Calculated properties

BaPtGe$_3$ (I4mm) by r²SCAN => reflectance (450 nm) 52 %, reflectance (550 nm) 49 %, reflectance (633 nm) 50 %, reflectance (650 nm) 50 %
Ba2Pd3As3 (Immm) by r²SCAN => reflectance (450 nm) 38 %, reflectance (550 nm) 41 %, reflectance (633 nm) 41 %, reflectance (650 nm) 42 %